cesium thulium zinc telluride (CsTmZnTe$_{3}$) (Cmcm, orthorhombic) by r²SCAN+rVV10 → elastic constant C$_{44}$ 8.9 GPa, elastic constant C$_{55}$ 18.9 GPa, elastic constant C$_{66}$ 15.6 GPa
Mg4Ag2Ga5 (P2/m) by r2SCAN → elastic constant C$_{11}$ 109 GPa, elastic constant C$_{12}$ 42.3 GPa, elastic constant C$_{13}$ 55.2 GPa, elastic constant C$_{22}$ 84.6 GPa, elastic constant C$_{23}$ 44.0 GPa, elastic constant C$_{33}$ 104 GPa